First-principles data

crystal; symmetry; system; theory; remark; result
low quartz (silicon dioxide); -; C-Na pair (C_{O}–Naᵢ); r2SCAN; -; charge-state transition level (0/−) referenced to the VBM 3.52 eV
GeTa₂O₆; Cc; O self-interstitial; r2SCAN with HSE06 band edges; -; "charge-state transition level (2+/0) referenced to the VBM 1.05 eV; charge-state transition level (2+/0) under the CBM 2.25 eV; charge-state transition level (0/2−) referenced to the VBM 2.25 eV; charge-state transition level (0/2−) under the CBM 1.05 eV"
cubic Hf3N4; I-43d; interstitial N; DD-RSH-CAM; -; "charge-state transition level (+/0) referenced to the VBM 0.51 eV; charge-state transition level (+/0) under the CBM 1.36 eV; charge-state transition level (0/−) referenced to the VBM 0.60 eV; charge-state transition level (0/−) under the CBM 1.28 eV"
diamond cubic elemental silicon; -; N-Sn pair (N_{Si}–Sn_{Si}); HSE06; -; "charge-state transition level (+/0) referenced to the VBM 0.70 eV; charge-state transition level (+/0) under the CBM 0.44 eV; charge-state transition level (0/−) referenced to the VBM 0.97 eV; charge-state transition level (0/−) under the CBM 0.18 eV"
Mg₂CdSe₃; Cc; Mg self-interstitial; r2SCAN+rVV10 with HSE06 band edges; further charges may be stable; "charge-state transition level (2+/+) referenced to the VBM 2.69 eV; charge-state transition level (2+/+) under the CBM 0.19 eV; charge-state transition level (+/0) referenced to the VBM 2.84 eV; charge-state transition level (+/0) under the CBM 0.05 eV"
h-boron nitride; -; Be-C pair (Be_{B}–C_{N}); HSE06; -; "charge-state transition level (+/0) referenced to the VBM 0.26 eV; charge-state transition level (+/0) under the CBM 5.29 eV; charge-state transition level (0/−) referenced to the VBM 1.87 eV; charge-state transition level (0/−) under the CBM 3.68 eV; charge-state transition level (−/2−) referenced to the VBM 3.49 eV; charge-state transition level (−/2−) under the CBM 2.06 eV"
LaSi₂P₆; Cmc2₁; interstitial H atom; HSE06; -; "charge-state transition level (+/−) referenced to the VBM 1.02 eV; charge-state transition level (+/−) under the CBM 0.43 eV"
orthorhombic perovskite strontium zirconium oxide; Pnma; Sr on the Zr site; HSE06; -; "charge-state transition level (4+/3+) referenced to the VBM 0.64 eV; charge-state transition level (4+/3+) under the CBM 4.67 eV"
hafnon (hafnium orthosilicate); -; Al-N pair (Al_{Si}–N_{O}); r2SCAN; "Al_Si–N_O(+6) has rearranged away from the named sites; Al_Si–N_O(+6) may not be converged; Al_Si–N_O(+4) has rearranged away from the named sites"; charge-state transition level (6+/4+) referenced to the VBM -0.48 eV
AgZn₂GaSe₄; I4̄2m; Se monovacancy; DD-RSH-CAM; -; "charge-state transition level (2+/0) referenced to the VBM 1.15 eV; charge-state transition level (2+/0) under the CBM 1.23 eV"
zinc blende gallium(III) arsenide; -; Be-Si pair (Be_{Ga}–Si_{As}); HSE06; -; "charge-state transition level (0/−) referenced to the VBM 0.12 eV; charge-state transition level (0/−) under the CBM 1.23 eV; charge-state transition level (−/2−) referenced to the VBM 0.39 eV; charge-state transition level (−/2−) under the CBM 0.96 eV"
LaVO4; P21/c; O vacancy, site 4e at 0.39 0.22 0.12; HSE06; further charges may be stable; "charge-state transition level (2+/+) referenced to the VBM 3.11 eV; charge-state transition level (2+/+) under the CBM 2.04 eV"
o-hafnium dioxide; Pca2₁; Ag-on-Hf substitution; r2SCAN with HSE06 band edges; -; "charge-state transition level (2−/3−) referenced to the VBM 3.01 eV; charge-state transition level (2−/3−) under the CBM 3.07 eV"
alpha-phosphorus(V) nitride; C2/c; interstitial Cu atom; HSE06; -; "charge-state transition level (2+/+) referenced to the VBM 0.04 eV; charge-state transition level (2+/+) under the CBM 5.02 eV; charge-state transition level (+/−) referenced to the VBM 3.01 eV; charge-state transition level (+/−) under the CBM 2.05 eV"
CaGe2O5; Pbam; interstitial Ge; r2SCAN with HSE06 band edges; further charges may be stable; "charge-state transition level (4+/2+) referenced to the VBM 2.60 eV; charge-state transition level (4+/2+) under the CBM 2.28 eV; charge-state transition level (2+/0) referenced to the VBM 3.56 eV; charge-state transition level (2+/0) under the CBM 1.31 eV"
β-thorium(IV) chloride; -; O-on-Cl substitution; r2SCAN+rVV10 with HSE06 band edges; -; "charge-state transition level (+/−) referenced to the VBM 0.97 eV; charge-state transition level (+/−) under the CBM 4.34 eV"